First-principles data

formula	space group	case	functional	remark	formation energy (EF = Eg/2) [eV]
rubidium actinium bismuth sulfide (Rb₃Ac₂BiS₆)	C2/m	Ac-site Zr (ZrAc), in the growth regime where the defect forms most readily	r2SCAN+rVV10 with HSE06 band edges	further charges may be stable	0.36
weberite-type Ca₂Sb₂O₇	-	Sb on the Ca site (SbCa), at (0, 0, 0) on Wyckoff site 4a, growth optimized to form this defect	r2SCAN with HSE06 band edges	further charges may be stable	-0.12
Cu2ZnGeTe3S	Cm	Cu vacancy, in the growth that favours it most	r2SCAN+rVV10 with HSE06 band edges	-	0.09
SrMg₃SiN₄	I4₁/a	H at an interstitial site (Hᵢ), in the growth regime where the defect forms most readily	r2SCAN with HSE06 band edges	-	0.98